Simulation summary

PdCuO₃ [Cmmm] / DFT-r2SCAN / hull distance: 0.0 meV atom⁻¹ / cohesive energy (E_coh): 3.89 eV/atom / DOS at the Fermi level: 0.08 per eV per atom / bare Sommerfeld coefficient: 0.95 mJ/(mol K²) / ρ_calc: 6.84 g cm⁻³
La3Rh9B2As [P-3m1] / DFT-r2SCAN / hull distance: 43 meV atom⁻¹ / cohesive energy (E_coh): 5.78 eV/atom / DOS at the Fermi level: 0.40 per eV per atom / bare Sommerfeld coefficient: 14.1 mJ/(mol K²) / ρ_calc: 9.57 g cm⁻³
B₃P₂Sb [Imm2] / PET-OMAD-S (machine-learned potential) / lowest optical phonon frequency at Γ (imaginary shown as negative): 169.5 cm⁻¹ / αV/3 (300 K): 3.436 ×10⁻⁶ K⁻¹ / Grüneisen parameter at 300 K: 0.695 / molar heat capacity at constant pressure and 300 K: 98.52 J/(mol K) / entropy at 298.15 K: 85.50 J/(mol K)
Pd₃Te [Fm3̄m] / DFT-r2SCAN / hull distance: 60 meV atom⁻¹ / cohesive energy (E_coh): 3.86 eV/atom / DOS at the Fermi level: 0.42 per eV per atom / bare Sommerfeld coefficient: 3.92 mJ/(mol K²) / ρ_calc: 11.03 g cm⁻³ / formation energy E_f calculated with spin–orbit coupling (SOC): -0.202 eV/atom
TiWGe4 [F222] / PBEsol+DMFT / γ: 5.628 mJ/(mol K²)
AlMgCa [Pmmn] / DFT-r2SCAN / hull distance: 70 meV atom⁻¹ / cohesive energy (E_coh): 2.64 eV/atom / DOS at the Fermi level: 0.40 per eV per atom / bare Sommerfeld coefficient: 2.82 mJ/(mol K²) / ρ_calc: 1.93 g cm⁻³
Sc₄Ge₂O [I4/mmm] / DFT-r2SCAN / hull distance: 99 meV atom⁻¹ / cohesive energy (E_coh): 5.34 eV/atom / DOS at the Fermi level: 0.40 per eV per atom / bare Sommerfeld coefficient: 6.65 mJ/(mol K²) / ρ_calc: 4.46 g cm⁻³
Ta5Mn [Cmmm] / DFT-r2SCAN / hull distance: 88 meV atom⁻¹ / cohesive energy (E_coh): 7.13 eV/atom / DOS at the Fermi level: 0.96 per eV per atom / bare Sommerfeld coefficient: 13.56 mJ/(mol K²) / ρ_calc: 15.47 g cm⁻³ / formation energy E_f calculated with spin–orbit coupling (SOC): 0.033 eV/atom
Ba2GaSn4 [P21/m] / DFT-r2SCAN / hull distance: 89 meV atom⁻¹ / cohesive energy (E_coh): 3.37 eV/atom / DOS at the Fermi level: 0.27 per eV per atom / bare Sommerfeld coefficient: 4.48 mJ/(mol K²) / ρ_calc: 5.63 g cm⁻³ / formation energy E_f calculated with spin–orbit coupling (SOC): -0.526 eV/atom
Co6In2CN [Fm-3m] / PBEsol+DMFT / γ: 60.39 mJ/(mol K²)
SrBiMn2O6 [Cm] / r2SCAN+U / hull distance: 10 meV atom⁻¹ / DOS at the Fermi level: 0.11 per eV per atom / bare Sommerfeld coefficient: 2.6 mJ/(mol K²) / ρ_calc: 7.12 g cm⁻³ / formation energy E_f calculated with spin–orbit coupling (SOC): -2.072 eV/atom
Zr₄GeSi₃ [P2₁/m] / first-order quasi-harmonic phonons in HSE06 (with r2SCAN's k-mesh correction) / mean linear thermal expansivity αV/3 at 300 K from HSE06: 7.4 ×10⁻⁶ K⁻¹ / linear expansion coefficient α averaged over 300–1000 K with the HSE06 hybrid functional: 8.1 ×10⁻⁶ K⁻¹ / Grüneisen γ (300 K, HSE06): 1.57 / isochoric temperature derivative of pressure at 300 K from the HSE06 hybrid functional: 3.27 MPa/K / Reuss bulk modulus BR at 300 K (HSE06): 144.4 GPa / isobaric molar heat capacity at 300 K using the HSE06 hybrid functional: 180.0 J/(mol K)
IrNi₄La₂Ge₃ [P4̄m2] / DFT-r2SCAN / hull distance: 78 meV atom⁻¹ / cohesive energy (E_coh): 5.10 eV/atom / DOS at the Fermi level: 0.82 per eV per atom / bare Sommerfeld coefficient: 19.3 mJ/(mol K²) / ρ_calc: 8.99 g cm⁻³ / formation energy E_f calculated with spin–orbit coupling (SOC): -0.580 eV/atom
Ga₂Co₄Y₂La [C2/m] / PBEsol+DMFT / γ: 37.251 mJ/(mol K²)
Ga₂CoMn₃Ti₂ [Pn3̄m], double counting: fixed, bands: r2scan, kelvin: 600 / r2SCAN+DMFT at 600 K with a fixed double counting / spectral weight on magnetic ions normalised to the total at the poorer edge of the DMFT energy gap, assigned 0 if there is no gap or a broad band sets it: 0.00 % / electronic heat capacity coefficient by DMFT: 64 mJ/(mol K²)
TlCuO [C2/c] / r2SCAN+U, harmonic / first phononic bandgap edge ratio f_upper/f_lower from r2SCAN+U (1 when there is no gap): 1.24 / zero-point vibrational energy (ZPVE) calculated with r2SCAN+U: 36.9 meV atom⁻¹ / vibrational entropy at 298 K (r2SCAN+U): 123.9 J/(mol K)
Fe–B–P glass (57 at.% Fe, 25 at.% B and 18 at.% P) / DFT-r2SCAN (remark: a learned potential made the glass) / vibrational entropy at 300 K: 2.73 k_B per atom / zero point energy EZP: 55.7 meV atom⁻¹
SnNaCsF₆ [Pbcn] / r2SCAN, harmonic / lattice vibrational entropy (r2SCAN, T = 298 K): 276.3 J/(mol K) / r2SCAN frequency of the highest-lying Γ phonon before the LO-TO correction: 586 cm⁻¹ / softest unstable phonon frequency calculated with the r2SCAN functional (negative, or 0 if there is none): 0 cm⁻¹ / min. optical phonon freq. at Γ (DFT-r2SCAN, neg. if imag.): 28 cm⁻¹ / phonon DOS centroid (r2SCAN): 239 cm⁻¹ / zero-point vibrational energy (ZPVE) from the r2SCAN meta-GGA: 44.5 meV atom⁻¹
Ag₂ZrHfGe₄ [P4mm] / DFT-r2SCAN / hull distance: 79 meV atom⁻¹ / cohesive energy (E_coh): 4.50 eV/atom / DOS at the Fermi level: 0.37 per eV per atom / bare Sommerfeld coefficient: 7.04 mJ/(mol K²) / ρ_calc: 9.00 g cm⁻³ / formation energy E_f calculated with spin–orbit coupling (SOC): -0.335 eV/atom
ThCeLi₂Te₄ [P2/m] / r2SCAN+rVV10 / hull distance: 55 meV atom⁻¹ / cohesive energy (E_coh): 4.37 eV/atom / DOS at the Fermi level: 0.55 per eV per atom / bare Sommerfeld coefficient: 10.40 mJ/(mol K²) / ρ_calc: 6.23 g cm⁻³ / formation energy E_f calculated with spin–orbit coupling (SOC): -1.374 eV/atom
Zn₄NiPtLa₂ [Amm2] / PBEsol+DMFT / γ: 8.608 mJ/(mol K²)
Co₄Mg₂As₃P [Amm2] / PBEsol+DMFT / γ: 29.18 mJ/(mol K²)
V₂Hf₂C₃N [R3̄m] / PBEsol+DMFT / γ: 6.184 mJ/(mol K²)
La2YAg5 [I4/mmm] / DFT-r2SCAN / hull distance: 100 meV atom⁻¹ / cohesive energy (E_coh): 3.50 eV/atom / DOS at the Fermi level: 0.80 per eV per atom / bare Sommerfeld coefficient: 15.04 mJ/(mol K²) / ρ_calc: 7.77 g cm⁻³
Bi₃TeSe₃ [P2₁/m] / r2SCAN+rVV10 / hull distance: 116 meV atom⁻¹ / cohesive energy (E_coh): 2.87 eV/atom / DOS at the Fermi level: 0.36 per eV per atom / bare Sommerfeld coefficient: 5.95 mJ/(mol K²) / ρ_calc: 7.29 g cm⁻³ / formation energy E_f calculated with spin–orbit coupling (SOC): -0.211 eV/atom
Ga₄ZnCu₃Sr₂ [P4̄m2] / DFT-r2SCAN / hull distance: 58 meV atom⁻¹ / cohesive energy (E_coh): 3.14 eV/atom / DOS at the Fermi level: 0.44 per eV per atom / bare Sommerfeld coefficient: 10.4 mJ/(mol K²) / ρ_calc: 6.20 g cm⁻³
YV2Al4 [I4/mmm] / DFT-r2SCAN / cohesive energy (E_coh): 4.42 eV/atom / DOS at the Fermi level: 0.44 per eV per atom / bare Sommerfeld coefficient: 7.28 mJ/(mol K²) / ρ_calc: 4.14 g cm⁻³
HfLuAlOx glass (Hf:Lu:Al = 55:34:11) / r2SCAN+rVV10 (remark: a learned potential made the glass) / vibrational entropy at 300 K: 2.53 k_B per atom / zero point energy EZP: 66.5 meV atom⁻¹
PaRuB4 [Cmmm] / DFT-r2SCAN / hull distance: 0.0 meV atom⁻¹ / cohesive energy (E_coh): 6.90 eV/atom / DOS at the Fermi level: 0.40 per eV per atom / bare Sommerfeld coefficient: 5.70 mJ/(mol K²) / ρ_calc: 10.03 g cm⁻³ / formation energy E_f calculated with spin–orbit coupling (SOC): -0.671 eV/atom
NiLa₂N₂ [I4/mmm] / PBEsol+DMFT / γ: 1.260 mJ/(mol K²)
VTi₃C₂Sb₂ [P3m1] / DFT-r2SCAN / hull distance: 32 meV atom⁻¹ / cohesive energy (E_coh): 5.56 eV/atom / DOS at the Fermi level: 0.43 per eV per atom / bare Sommerfeld coefficient: 8.08 mJ/(mol K²) / ρ_calc: 6.60 g cm⁻³ / formation energy E_f calculated with spin–orbit coupling (SOC): -0.675 eV/atom
Au₂Ni(001) surface [C2/m], 6.7 Å thin film / PBEsol+DMFT / γ: 22.554 mJ/(mol K²)